With TPSS, we obtain for tetragonal Ca2VO4 (space group I4/mmm) (remark: other calculations of this phase find no net moment) a total magnetic moment of 0.87 μB/formula unit.

Calculations on Li3BaCuSe3 (space group Cmme) with r2SCAN+rVV10 yield a total magnetic moment of 0.00 μB/formula unit.

Calculations on tetragonal MnFeIr2 (space group I4/mmm) with r²SCAN yield a total magnetic moment of 0.00 μB/formula unit.

Calculations on tetragonal KMnFeP2 (space group P42/mmc) with r2SCAN+rVV10 yield a total magnetic moment of 0.00 μB/formula unit.

Calculations on rhombohedral Cs2Mg3ScF12 (space group R-3m) with r²SCAN yield a total magnetic moment of 1.00 μB/formula unit.

Calculations on trigonal Ti2Si3C3Sn2 (space group P3m1) with GGA-PBEsol (remark: another spin order may be lower) yield a total magnetic moment of 0.76 μB/formula unit.

Calculations on WReB4 (space group P-6m2) with GGA-PBE yield a total magnetic moment of 0.00 μB/formula unit.

With r²SCAN, we obtain for hexagonal Y3MnAlS7 (space group P63) a total magnetic moment of 0.00 μB/formula unit.

Calculations on MgZnTa4O12 (space group Cmmm) with HSE yield a total magnetic moment of 0.00 μB/formula unit.

With vdW-DF-cx, we obtain for rhombohedral Y3Se4 (space group R3m) a total magnetic moment of 0.00 μB/formula unit.

With r²SCAN, we obtain for HfTiV2O8 (space group Immm) (remark: another spin order may be lower) a total magnetic moment of 2.00 μB/formula unit.

Calculations on tetragonal URh2Cd2 (space group I4/mmm) with r²SCAN (remark: the magnetic order is undecided) yield a total magnetic moment of 1.98 μB/formula unit.

With optB86b-vdW, we obtain for tetragonal Nb2MoAu2 (space group I4/mmm) a total magnetic moment of 0.00 μB/formula unit.

With r²SCAN, we obtain for MgNi2O3 (space group C2/m) (remark: doubtful: two programs disagree under PBEsol; another spin order may be lower) a total magnetic moment of 4.00 μB/formula unit.

With r²SCAN, we obtain for tetragonal CaTi2O4 (space group I4122) (remark: the magnetic order is undecided) a total magnetic moment of 0.00 μB/formula unit.

With r²SCAN, we obtain for LiCoTe (space group F-43m) a total magnetic moment of 2.00 μB/formula unit.